Formula  Symmetry  Functional  Result
PtAg3  #12  MACE-MPA-0 (machine-learned potential)  volume of the conventional unit cell 137.2 Å³; number of atoms in the cell 8; volume per atom 17.15 Å³
SbTeI  C2/m  r2SCAN+D4  volume of the conventional unit cell 435.4 Å³; number of formula units Z 4
FePt2Ni  #119  PBEsol  volume of the conventional unit cell (Z = 2) 105.6 Å³
H2AsPZrO6  #156  MACE-MPA-0+D3(BJ) (machine-learned potential)  volume of the conventional unit cell (Z = 1) 142.5 Å³
K2PbSnP2  P3m1  PET-OMat-S (machine-learned potential)  volume of the conventional unit cell 188.3 Å³; number of formula units Z 1
TiAu6Pb  #12  r2SCAN  volume of the conventional unit cell 307.7 Å³; number of formula units Z 2
MgPtS2  C2/m  r2SCAN+rVV10  volume of the conventional unit cell 146.2 Å³; number of formula units Z 2
BaSr3ZnCd  #38  r2SCAN  volume of the conventional unit cell (12 atoms) 487.4 Å³
TiMo2TaS8  #156  PBE+D3(BJ)  volume of the conventional unit cell 214.8 Å³; number of formula units Z 1
C13H8ClF2NO  #2  r2SCAN+rVV10  volume of the conventional unit cell (Z = 2) 527.8 Å³; volume per atom 10.15 Å³
half-Heusler LuNiSb  #216  r2SCAN  volume of the conventional unit cell (12 atoms) 240.9 Å³; volume per atom 20.08 Å³
LiNb10O18  #14  r2SCANh  volume of the conventional unit cell (58 atoms) 707.0 Å³
Li2CeNdO2Te2  #99  r2SCAN  volume of the conventional unit cell (Z = 1) 168.3 Å³
Mn3As  Pm-3n  PBEsol  volume of the conventional unit cell 89.91 Å³; number of atoms in the cell 8
beta-MnS  -  HSEsol  volume of the conventional unit cell (8 atoms) 171.0 Å³
WMo3  P2/m  AM05  volume of the conventional unit cell (4 atoms) 61.79 Å³